Computed values

1. Ag2MnSnBr6 (#148): r²SCAN+U+rVV10 heat of formation -0.76 eV atom⁻¹